Calculated properties

crystal, symmetry, theory, result
MgZn2MnTe4, I-42m, r²SCAN+rVV10, volume of the unit cell 483.0 Å³; number of atoms in the cell 16
Lu2Si2O7, C2/m, DFT (r2SCAN), volume of the unit cell (22 atoms) 275.9 Å³
ZrSc2Pt3In3, Amm2, DFT (PBEsol), volume of the unit cell 340.6 Å³; number of atoms in the cell 18
Fr2Na2IrO4, C2/m, DFT (r2SCAN), volume of the unit cell 685.1 Å³; number of atoms in the cell 36
MgAl2, Fmmm, DFT (r2SCAN), volume of the unit cell 213.0 Å³; number of atoms in the cell 12; volume per atom 17.75 Å³
Ba2N2F, C2/c, hybrid DFT (HSE06), volume of the unit cell (20 atoms) 402.6 Å³
In4NSb3, P3m1, vdW-DF, volume of the unit cell (Z = 1) 267.8 Å³
BaPbRu2O6, Imm2, MACE-MPA-0 (machine-learned potential), volume of the unit cell 263.0 Å³; number of atoms in the cell 20
DyCu3Mn4O12, Im-3, DFT (r2SCAN), volume of the unit cell (Z = 2) 378.0 Å³; volume per atom 9.450 Å³
Ti5V7O28, R3, r²SCAN+U, volume of the unit cell (hexagonal axes) 1912 Å³; number of formula units Z 3
Pb6SnSTe6, R3m, DFT (r2SCAN), volume of the unit cell (hexagonal axes) 1396 Å³; number of formula units Z 3
cubic PbTiO3, Pm-3m, vdW-DF-C09, volume of the unit cell (Z = 1) 60.96 Å³
Zr2FeCu3, R-3m, EAM (force field), "volume of the unit cell (hexagonal axes, Z = 3) 251.4 Å³"
MgS2O7, P-1, DFT (PBE), volume of the unit cell (20 atoms) 282.8 Å³
Cs18Ti4O17, P-1, DFT (r2SCAN), volume of the unit cell (39 atoms) 1011 Å³; volume per atom 25.93 Å³
HgZn3S4, Amm2, DFT (r2SCAN), volume of the unit cell 337.0 Å³; number of atoms in the cell 16
Ni3GeS4, Pc, DFT (PBEsol), volume of the unit cell 255.1 Å³; number of formula units Z 2
Ag3AsSe4, P-43m, rSCAN, volume of the unit cell (Z = 1) 208.9 Å³
MgCuO2, Cmme, DFT (PBEsol), volume of the unit cell (Z = 4) 149.3 Å³
HfTiS3Se, Pm, r²SCAN+D3(BJ), volume of the unit cell (6 atoms) 128.2 Å³
Li3BiO3, P-1, DFT (r2SCAN), volume of the unit cell 692.7 Å³; number of atoms in the cell 56
FeCoPd4Mn10, C2/m, PET-OMat-S (machine-learned potential), volume of the unit cell 425.9 Å³; number of formula units Z 2
Zn2GeAs3, Cm, MACE-MPA-0 (machine-learned potential), volume of the unit cell (12 atoms) 282.9 Å³
Se, Pm-3m, PBE+D3(BJ), volume of the unit cell (1 atom) 21.74 Å³
Nd2MgNiO6, P2_1/c, r²SCAN+U, volume of the unit cell 223.4 Å³; number of formula units Z 2
Lu6VSb2, P-62m, DFT (PBE), volume of the unit cell 234.7 Å³; number of formula units Z 1
beta-Cs2SO4, -, DFT (r2SCAN), volume of the unit cell (Z = 4) 567.8 Å³; volume per atom 20.28 Å³
La2Rh3CuGe4, P-4m2, DFT (r2SCAN), volume of the unit cell (Z = 1) 186.4 Å³
MgBe7C4, P-43m, hybrid DFT (HSE06), volume of the unit cell 89.66 Å³; number of atoms in the cell 12; volume per atom 7.472 Å³
Ba3Ca, Pmm2, DFT (LDA), volume of the unit cell 196.9 Å³; number of atoms in the cell 4
Fe2Rh3Si, P4/mmm, DFT (r2SCAN), volume of the unit cell 78.72 Å³; number of atoms in the cell 6; volume per atom 13.12 Å³
Ba2TiSnO6, P4/mmm, DFT (r2SCAN), volume of the unit cell (10 atoms) 134.7 Å³